DFT results

rev-vdW-DF2 run on SnP2S6 (R3) finished: energy of formation = -0.30 eV/atom